Calculated properties

Formula	Space group	Functional	Computed band-gap energy [eV]
Zr₄AsSe₅	No. 12	HSE12s	0.00
Ca3ZrTi2O9	P-3m1	DD-RSH-CAM	4.93
CsBeP	No. 194	sX-LDA	0.64
Sr₈CoFe₇O₂₄	No. 221	HSE	0.00